According to r2SCANh, chalcopyrite LiGaTe2 (I-42d) has a unit cell volume (Z = 4) of 478.9 Å³. At the HSE06 level, BaLaI5 (C2/c) shows a unit cell volume of 1143 Å³ and a number of atoms in the cell of 28.